Calculated properties

When Hf2Pt9Bi in P4/mmm, tetragonal is calculated with r2SCAN, the atomic volume is 16.6 Å3/atom. When Ce6MnSi2S14 in P3, trigonal is calculated with r2SCAN, the magnetic polarization J is 0.24 T.